DFT results

When MnCa2Br6 (space group C2/m, monoclinic) is calculated with r²SCAN+U+rVV10 shifted to the HSE06 gap, the refractive index at long wavelengths is 1.83, the electronic permittivity is 3.33, the refractive index at 589 nm is 1.86, the birefringence at long wavelengths is 0.037, the birefringence at 589 nm is 0.040 and the Abbe number is 33.
We ran r2SCAN on In2AgSr (space group R3m, rhombohedral) and found that its reflectance (450 nm) is 49 %, its reflectance (550 nm) is 50 %, its reflectance (633 nm) is 55 % and its reflectance (650 nm) is 57 %.
We ran r²SCAN with HSE06 band edges on C on O's site in CaTe3O8 (space group C2/c) (site 8f at 0.1 0.24 0.12) and found that its emission width at 300 K (hole capture at charge -2) is 0.55 eV.
When BiSr2BaLi3Sb2 (space group Amm2, orthorhombic) is calculated with r²SCAN+rVV10, the mean Bader basin volume (Li) is 4.6 Å³, the mean Bader basin volume (Ba) is 29.6 Å³, the mean Bader basin volume (Sr) is 21.7 Å³, the mean Bader basin volume (Bi) is 68.1 Å³ and the mean Bader basin volume (Sb) is 56.8 Å³.
When rhombohedral CdCN2 (01-12) with a tetragonal Sn (100) overlayer is calculated with r²SCAN+rVV10 (remark: this method failed a lab check: work of separation), the work of separation is 0.49 J/m².
When Ga2Fe2Te5 (space group P2, monoclinic) is calculated with r²SCAN+rVV10, the net magnetic moment is 0.00 μB/atom.
When Nb4SnBa6O18 (space group R-3m, rhombohedral) (T = 300 K) is calculated with r2SCAN, the frequency below which heat is carried (50%) is 50 cm-1 and the frequency below which heat is carried (90%) is 257 cm-1.
We ran r2SCAN on a (10-2)-oriented surface of Y4C7 (space group P21/c, monoclinic) (C-terminated, with YC, C and Y beneath) and found that its outer atoms move out from slab middle (C) is -0.04 Å.
When the point defect H(i) in NbCa7Si4O17F (space group Pc, monoclinic) (at the allowed chemical potentials that minimize its formation energy) is calculated with r²SCAN with HSE06 band edges, the formation energy with Fermi level at valence band top (charge +1) is -1.67 eV and the formation energy with Fermi level at valence band top (charge -1) is 6.33 eV.
When the (Na(Cd)–V(Cd)) defect complex in zinc-blende cadmium telluride (space group F-43m, cubic) is calculated with HSE06, the metastable transition level above valence band (-1/-2) is 1.14 eV, the metastable transition level below conduction band (-1/-2) is 0.38 eV, the metastable transition level above valence band (-2/-3) is 1.08 eV and the metastable transition level below conduction band (-2/-3) is 0.43 eV.
When hafnium pentatelluride (space group Cmcm, orthorhombic) is calculated with rev-vdW-DF2, the net magnetic moment is 0.00 μB/atom.
When Ag3GeF6 (space group Pnnm, orthorhombic) is calculated with r2SCAN, the colour CIELAB (L*) is 41, the colour CIELAB (a*) is -5, the colour CIELAB (b*) is -13 and the colour CIELAB (C*) is 14.